First-principles data

* BaIr4Se8 [C2/m]: HSE calculated band gap 1.46 eV
* jarlite-type Na2Sr7Al6F34: HSE calculated band gap 9.53 eV
* ordered NaSi0.5Ge0.5H3 [Pm]: HSE calculated band gap 3.10 eV
* K3Ag(SCN)4 [P21/c]: HSE calculated band gap 4.83 eV
* SiSe [Cmcm]: B3LYP calculated band gap 1.41 eV
* Cu2SnSe2S [Cmc21]: r²SCAN calculated band gap 0.00 eV
* CoAl31O48 [R3]: HSE calculated band gap 5.18 eV
* BaGa4O7 [C2/c]: HSE calculated band gap 4.25 eV
* CdHgSe2 [Cm], (010) surface, 4.3 Å film: HSE calculated band gap 2.25 eV
* Ti2Ag [I4/mmm]: r²SCAN calculated band gap 0.00 eV
* Sc3TaN4 [Cmmm]: r²SCAN calculated band gap 0.00 eV
* WCuIrRh [I-4m2]: HSE calculated band gap 0.00 eV
* Nd2Te3O12 [C2/c]: HSE (remark: 4f levels left out) calculated band gap 3.51 eV
* Ce2O(AsO4)2 [Cmce]: HSE calculated band gap 3.81 eV
* Ga4NAs2P [R3m], at 5 GPa: GGA-PBEsol calculated band gap 0.00 eV
* Sr2MgRuO6 [R-3]: HSE calculated band gap 0.52 eV
* CdMo6Se8 [R-3]: HSE calculated band gap 0.00 eV
* Hf2CS MAX phase, -3% biaxial strain in the (0001) plane: BEEF-vdW calculated band gap 0.00 eV
* CsRuRhP2 [I-4m2]: HSE calculated band gap 0.00 eV
* ordered CdIn0.5Ga1.5O4 [R-3m]: TASK calculated band gap 2.95 eV
* NdTeCl [P4/nmm]: r2SCAN+rVV10 (remark: 4f levels left out) calculated band gap 0.72 eV
* CrZr24W7N48 [Cm]: r²SCAN calculated band gap 1.79 eV
* ordered BeHgS0.5Te1.5 [Pmm2], -3% biaxial strain in the (001) plane, other dimensions held: r2SCAN0 calculated band gap 1.97 eV
* Ce(AsO4)Cl [C2/m]: HSE calculated band gap 2.44 eV